Computed values

Crystal  Space group  Functional  Interband contribution to ε2 at 3 eV  Interband contribution to ε2 at 5 eV
Co4NiRhIr2  P4/mmm  DFT-r2SCAN  19  6.2